Formula  Symmetry  Theory  Net moment per formula unit [μB]
Co2Te3  P63/mcm, no. 193  r²SCAN+rVV10  0.49
CsCuAlF6  Pnma  DFT-r2SCAN  0.00